DFT (PBEsol) run on MoCr₅Al₂ in P-4m2 finished: unit cell volume (8 atoms) = 98.50 Å³
DFT (PBEsol) run on V₃MoO₆ in R3 finished: unit cell volume (hexagonal axes, 30 atoms) = 290.2 Å³
PET-MAD-S 1.6+D3(BJ) (machine-learned potential) run on Si₂SeS₃ in Cm finished: unit cell volume = 306.4 Å³, number of atoms in the cell = 12
r2SCAN meta-GGA run on wurtzite HgTe in P6₃mc finished: unit cell volume = 142.5 Å³, number of formula units Z = 2, volume per atom = 35.62 Å³
PET-OMat-S (machine-learned potential) run on Ca₃Cu₂O₄Cl₂ in I4/mmm finished: unit cell volume (Z = 2) = 327.3 Å³, volume per atom = 14.88 Å³
HSE06 hybrid DFT run on kesterite Cu₂ZnGeS₄ in I-4 finished: unit cell volume = 302.8 Å³, number of formula units Z = 2
GFN1-xTB (tight binding) run on Sn3Ge7 in Cm finished: unit cell volume (20 atoms) = 530.7 Å³, volume per atom = 26.54 Å³
r2SCAN meta-GGA run on Cd₃Hg₉S₁₀Se₂ in Pm finished: unit cell volume = 638.2 Å³, number of formula units Z = 1
r²SCANh run on Cu₂CdSiTeS₃ in Cm finished: unit cell volume (16 atoms) = 337.6 Å³
DFT (PBEsol) run on GaAl₂N₃ in P31m finished: unit cell volume (Z = 2) = 129.2 Å³
SevenNet-l3i5 (machine-learned potential) run on Ga4AlP2As3 in R3m finished: unit cell volume (hexagonal axes) = 671.8 Å³, number of atoms in the cell = 30, volume per atom = 22.39 Å³
optB88-vdW run on CaNb₂Ir₂ in I4/mmm finished: unit cell volume = 209.2 Å³, number of atoms in the cell = 10